Hf3Ni4As4 (space group I-42m)
functional: HSE06
calculated band gap E<sub>g</sub>: 0.76 eV

Cd3Mg2Se5 (space group R3m), +1.2% shear strain between [1-100] and [11-20]
functional: HSE06
calculated band gap E<sub>g</sub>: 1.91 eV

2H-AlN
functional: DD-r2SCANH
calculated band gap E<sub>g</sub>: 6.55 eV
measured: band gap = 6.2 eV (wurtzite, 300 K, direct)

ordered Sc<sub>0.8</sub>Al<sub>0.2</sub>N (space group Immm, no. 71)
functional: r2SCANh
calculated band gap E<sub>g</sub>: 1.22 eV

Rb<sub>2</sub>NpSnTe<sub>4</sub> (space group P2/m, no. 10)
functional: HSE06
calculated band gap E<sub>g</sub>: 0.56 eV

La<sub>3</sub>FeAu(010) (space group C2/m, no. 12), 5.7 Å thick film
functional: HSE06
calculated band gap E<sub>g</sub>: 0.00 eV

CdSe<sub>2</sub>O<sub>5</sub> (space group C2/c, no. 15)
functional: r²SCAN
calculated band gap E<sub>g</sub>: 3.58 eV

Li3Lu2ScPt3Pb3 (space group Imm2)
functional: HSE06
calculated band gap E<sub>g</sub>: 0.54 eV